Simulation summary

Q: What does r²SCAN give for B2CaO6Pt (space group R-3) (300 K)?
A: The median mean free path of heat-carrying phonons is 63 nm, the median speed of heat-carrying phonons is 3.3 km/s and the median lifetime of the phonons responsible for heat conduction is 16 ps.